First-principles data

When C5H11Cl2O3V in P-1 is calculated with r2SCAN+rVV10, the formation energy from the elements is -0.64 eV/atom.